DFT results

According to HSE06+SOC, the GaAs1−xSbx (x = 0.1875)/ZnxCd1−xS (x = 0.5625) heterojunction, (110) orientation, at the in-plane lattice constant of Ge has a hole barrier from the first layer into the second of 1.807 eV, a calculated first layer's gap of 1.043 eV and a calculated second layer's gap of 2.558 eV.

According to a dielectric-dependent hybrid+SOC, the β-Ga2O3/β-(AlxGa1−x)2O3 (x = 0.125) heterojunction, (001) orientation, at the in-plane lattice constant of β-AlIn0.5Ga0.5O3 (remark: this method failed a lab check: barrier for holes) has a hole barrier from the first layer into the second of -0.0134 eV.

At the a dielectric-dependent hybrid+SOC level, PbZrO3/BaZrO3 on PbZrO3(001) shows a hole barrier from the first layer into the second of 1.02 eV, a calculated first layer's gap of 3.49 eV and a calculated second layer's gap of 5.26 eV.